Simulation summary

At the optB86b-vdW level, HoYO3 (space group R32) shows an E_f of -3.7 eV atom⁻¹.

According to DFT (r2SCAN), CsAlO2 (space group Immm, no. 71) has an E_f of -2.6 eV atom⁻¹.